Calculated properties

crystal & symmetry & theory & result \\
\hline
FePaOsO$_6$ & C2/c & r2SCAN+U & field gradient Vzz (Fe) 17.2 ×10²¹ V/m²; field gradient's asymmetry (Fe) 0.17 \\
RaZn$_2$O$_3$ & I4/mmm & DFT (r2SCAN) & field gradient Vzz (Ra) 32.5 ×10²¹ V/m²; field gradient's asymmetry (Ra) 0.00; field gradient Vzz (Zn) 2.12 ×10²¹ V/m²; field gradient's asymmetry (Zn) 0.00; quadrupole coupling size (Zn) 6.26 MHz; highest NQR line (Zn) 1.88 MHz \\
BaIr2Ge2 & P21/c & DFT (r2SCAN) & field gradient Vzz (Ba) 8.89 ×10²¹ V/m²; field gradient's asymmetry (Ba) 0.88; quadrupole coupling size (Ba) 50.7 MHz; highest NQR line (Ba) 28.4 MHz \\
CrPd2Pt5 & I4/mmm & DFT (r2SCAN) & field gradient Vzz (Cr) 1.43 ×10²¹ V/m²; field gradient's asymmetry (Cr) 0.28; quadrupole coupling size (Cr) 5.19 MHz; highest NQR line (Cr) 2.63 MHz; field gradient Vzz (Pd) -0.67 ×10²¹ V/m²; field gradient's asymmetry (Pd) 0.64 \\
Ba$_2$CeNiO$_5$ & Cmc2$_1$ & r2SCAN+U & field gradient Vzz (Ni) 8.26 ×10²¹ V/m²; field gradient's asymmetry (Ni) 0.48; quadrupole coupling size (Ni) 32.4 MHz; highest NQR line (Ni) 16.8 MHz \\
Ti4Co2Pt3 & P-3m1 & DFT (r2SCAN) & field gradient Vzz (Co) -0.74 ×10²¹ V/m²; field gradient's asymmetry (Co) 0.00; quadrupole coupling size (Co) 7.49 MHz; highest NQR line (Co) 1.60 MHz \\
CrRu4Al3 & P4/mmm & DFT (r2SCAN) & field gradient Vzz (Cr) -2.51 ×10²¹ V/m²; field gradient's asymmetry (Cr) 0.00; quadrupole coupling size (Cr) 9.11 MHz; highest NQR line (Cr) 4.56 MHz \\
Pd$_4$Pt$_2$In & C2/m & DFT (r2SCAN) & field gradient Vzz (In) -1.46 ×10²¹ V/m²; field gradient's asymmetry (In) 0.22; quadrupole coupling size (In) 27.3 MHz; highest NQR line (In) 4.53 MHz \\